Within r²SCAN, LaAu₄Ga₂Al (#166) is found to have a gallium 4s occupation number per atom of 1.4, a normalized first moment of the occupied Ga 4s projected density of states about EF of -6.39 eV, a gallium 4p occupation number per atom of 2.3, a normalized first moment of the occupied Ga 4p projected density of states about EF of -3.46 eV, an aluminum 3p occupation number per atom of 2.3 and a normalized first moment of the occupied Al 3p projected density of states about EF of -4.83 eV.
Rh₃Pt₅ (#123) was studied in r²SCAN, where its rhodium 4d occupation number per atom equals 8.1, its normalized first moment of the occupied Rh 4d projected density of states about EF equals -2.90 eV, its platinum 5d occupation number per atom equals 8.9 and its normalized first moment of the occupied Pt 5d projected density of states about EF equals -3.62 eV.
Within r2SCAN+rVV10, Sr₃PbTe₄ (#47) is found to have a lead 6s occupation number per atom of 2.0, a centre of gravity of the occupied Pb 6s states with respect to the top of the valence band of -7.12 eV, a lead 6p occupation number per atom of 1.7, a tellurium 5s occupation number per atom of 1.8, a centre of gravity of the occupied Te 5s states with respect to the top of the valence band of -9.84 eV and a tellurium 5p occupation number per atom of 5.2.
Within r²SCAN, Zr2PdPtCu2Al2 (P-4m2) is found to have a zirconium 4d occupation number per atom of 3.2, a normalized first moment of the occupied Zr 4d projected density of states about EF of -2.72 eV, a palladium 4d occupation number per atom of 9.2, a normalized first moment of the occupied Pd 4d projected density of states about EF of -3.88 eV, a platinum 5d occupation number per atom of 8.9 and a normalized first moment of the occupied Pt 5d projected density of states about EF of -4.07 eV.
Rb2NaNbOF5 (I4mm) was studied in r²SCAN, where its rubidium 4p occupation number per atom equals 6.0, its centre of gravity of the occupied Rb 4p states with respect to the top of the valence band equals -11.97 eV, its niobium 4d occupation number per atom equals 2.7, its centre of gravity of the occupied Nb 4d states with respect to the top of the valence band equals -4.89 eV, its oxygen 2p occupation number per atom equals 4.8 and its centre of gravity of the occupied O 2p states with respect to the top of the valence band equals -4.68 eV.
Within r²SCAN, 1T-lithium titanium disulfide is found to have a titanium 3d occupation number per atom of 2.7, a normalized first moment of the occupied Ti 3d projected density of states about EF of -3.16 eV, a sulfur 3p occupation number per atom of 4.9 and a normalized first moment of the occupied S 3p projected density of states about EF of -4.17 eV.
Within r²SCAN, Sc₃PtAl₃Si₂ (#189) is found to have a silicon 3p occupation number per atom of 3.2 and a normalized first moment of the occupied Si 3p projected density of states about EF of -3.53 eV.
C₁₂H₃₂N₂O₂₀P₄Sn₆ (#2) was studied in r2SCAN+rVV10, where its nitrogen 2p occupation number per atom equals 3.1, its centre of gravity of the occupied N 2p states with respect to the top of the valence band equals -7.61 eV, its hydrogen 1s occupation number per atom equals 0.6, its centre of gravity of the occupied H 1s states with respect to the top of the valence band equals -5.97 eV, its tin 5s occupation number per atom equals 1.6 and its centre of gravity of the occupied Sn 5s states with respect to the top of the valence band equals -3.52 eV.